Computed values

crystal	symmetry	case	functional	result
Mo7Ag	P4/mmm, No. 123	-	PBEsol	density of states N(E) averaged over approximately E_F ± 0.4 eV 0.827 states/eV per atom
L10 VIr	P4/mmm, No. 123	vanadium-site As (As_V), 1 of 16 replaced	SG4	density of states N(E) averaged over approximately E_F ± 0.4 eV 0.969 states/eV per atom
MoAl5	P6322, No. 182	Al-site In (InAl) (site 2 of 3), 1 of 30 replaced	HISS	density of states N(E) averaged over approximately E_F ± 0.4 eV 0.145 states/eV per atom
NbVW2	F-43m	Fe substituting for W (next to 4 V and 4 W), 6.25% Fe	optB88-vdW	density of states N(E) averaged over approximately E_F ± 0.4 eV 0.788 states/eV per atom
Hf2Mo3Ge4	P21/c, No. 14	-	PBEsol	density of states N(E) averaged over approximately E_F ± 0.4 eV 0.620 states/eV per atom
CaLaPtSi	Pm, No. 6	-	AM05	density of states N(E) averaged over approximately E_F ± 0.4 eV 0.716 states/eV per atom
Be5Fe	F-43m, No. 216	magnetic moments reversed on every other (001) plane	mTASK	density of states N(E) averaged over approximately E_F ± 0.4 eV 0.339 states/eV per atom; largest atomic spin magnetic moment 2.514 μB
TaTiN2	P321, No. 150	with the lattice vectors of TaMoN2	WC	density of states N(E) averaged over approximately E_F ± 0.4 eV 0.425 states/eV per atom
Cs5Hg19	I4/m, No. 87	-	MS0	density of states N(E) averaged over approximately E_F ± 0.4 eV 0.415 states/eV per atom
LaAu7Zn5	C2, No. 5	neutral vacancy on the Au sublattice (VAu) (next to 9 Au, 1 La and 4 Zn), 26 atoms per supercell	r2SCAN	density of states N(E) averaged over approximately E_F ± 0.4 eV 0.365 states/eV per atom
L10 NiPt	P4/mmm	Ag substituting for Ni, 25% Ag	PBEsol	density of states N(E) averaged over approximately E_F ± 0.4 eV 1.366 states/eV per atom; DOS spin polarization near E_F -33.02 %; total spin moment m_s of the cell 3.219 μB; largest atomic spin magnetic moment 0.770 μB
Fe3ZnAl4	P4/mmm, No. 123	-	PBEsol	density of states N(E) averaged over approximately E_F ± 0.4 eV 0.819 states/eV per atom; largest atomic spin magnetic moment 0.000 μB